Computed values

- Hf2Ti3N5 (I4/mmm): SCAN electronic density of states near the Fermi level (within about 0.2 eV) 0.382 states/eV per atom
- Al6Zr2Sc (No. 191): r2SCAN Fermi-level DOS projected onto Sc 3d orbitals (per eV per Sc atom) 0.50, Fermi-level DOS projected onto Zr 4d orbitals (per eV per Zr atom) 0.75, Fermi-level DOS projected onto Al 3p orbitals (per eV per Al atom) 0.13
- K2Mn3V2O11C (No. 176): r2SCAN+U average on-site force constant of K 43 N/m, average on-site force constant of Mn 140 N/m, average on-site force constant of V 768 N/m, average on-site force constant of C 888 N/m, average on-site force constant of O 264 N/m
- L10 IrTa: SOGGA formation energy -0.59 eV/atom
- PtAuInBi (P3m1): r2SCAN total magnetic moment per atom 0.00 Bohr magnetons per atom
- GaP/GaAs on a (001) AlAs0.5P0.5 substrate: HSE06 with spin–orbit coupling conduction band offset of GaAs with respect to GaP 0.000 eV, valence band offset of GaP with respect to GaAs -0.459 eV, calculated band gap Eg of GaP 1.849 eV, calculated band gap Eg of GaAs 1.390 eV
- Mo2La2N5 (No. 123): r2SCAN average volume per atom 13.6 A^3/atom
- PuRh3C (Pm-3m): r2SCAN electron occupation of the 2p subshell per carbon atom 3.1, normalized first moment of the occupied C 2p projected density of states about EF -5.89 eV